NiAs-type chromium(II) selenide (P6_3/mmc) was studied in BLYP (remark: not the ground state), where its total spin moment equals 3.84 μB per formula unit.
Within r²SCAN+U, ZnCu2B2O6 (P2_1/c) is found to have a net magnetic moment of 0.00 μB/formula unit.
Fe6LiGe4 (R-3m) was studied in r²SCAN, where its net magnetic moment equals 0.00 μB per formula unit.
Sr2SeI2 (P-3m1) was studied in GGA-PBE, where its total spin moment equals 0.00 μB per formula unit.